Computed values

At the r2SCAN+rVV10 level, CuNCO in No. 8 (+3.6% [010] uniaxial strain, lateral dimensions fixed) shows a strain energy per atom of 2.117 meV per atom and a uniaxial stress (tension positive) of 1.399 GPa.
At the vdW-DF3-opt2 level, intermetallic MgLaNi₂Ga₂ in No. 164 (under biaxial strain of +2.4% in the (0001) plane) (remark: doubtful) shows a strain energy per atom of 11.74 meV per atom.
At the DFT-LDA level, YN in P63/mmc (+4.5% shear strain between [1-100] and [11-20]) shows a strain energy per atom of 1.886 meV per atom and a shear component of the stress tensor of 0.822 GPa.
At the PET-OMat-S+D3(BJ) (machine-learned potential) level, Zn₄HgSe₂Te₃ in No. 160 (under uniaxial strain of +1.2% in the [11-20] direction) shows a strain energy per atom of 0.602 meV per atom and a uniaxial stress (tension positive) of 0.589 GPa.
According to MACE-MPA-0 (machine-learned potential), BiNbO₄ (bismuth niobium oxide) in No. 15 (+2% biaxial strain in (001), no Poisson relaxation) has a strain energy per atom of 8.375 meV per atom and an average in-plane normal stress (+ tensile, − compressive) of 4.578 GPa.
At the DFT (PBEsol) level, wurtzite CdS (under uniaxial strain of -0.75% in the [1-100] direction) shows a strain energy per atom of 0.251 meV per atom and a uniaxial stress (tension positive) of -0.370 GPa.
According to DFT (PBEsol), thortveitite-type In₂Ge₂O₇ (under biaxial strain of +0.5% in the (001) plane) has a strain energy per atom of 0.361 meV per atom and an average in-plane normal stress (+ tensile, − compressive) of 0.886 GPa.
According to DFT (PBEsol), RuN2 in Pnnm (+3% uniaxial strain along [001]) has a strain energy per atom of 9.272 meV per atom and a uniaxial stress (tension positive) of 11.04 GPa.
At the DFT (PBEsol) level, β-BeO (under uniaxial strain of -1% in the [110] direction) shows a strain energy per atom of 0.752 meV per atom and a uniaxial stress (tension positive) of -3.375 GPa.
At the DFT (PBEsol) level, SbInF6 in R-3 (-2.25% biaxial strain in the (0001) plane, other dimensions held) shows a strain energy per atom of 2.501 meV per atom and an average in-plane normal stress (+ tensile, − compressive) of -0.372 GPa.
According to optB88-vdW, Ba₂GaNbO₆ (barium gallium niobium oxide) in No. 225 (+3% biaxial strain in (111), no Poisson relaxation) has a strain energy per atom of 26.65 meV per atom and an average in-plane normal stress (+ tensile, − compressive) of 9.741 GPa.
According to r2SCAN+D4, K₄H₂ClBr in No. 10 (under biaxial strain of -3% in the (001) plane) has a strain energy per atom of 4.519 meV per atom and an average in-plane normal stress (+ tensile, − compressive) of -0.892 GPa.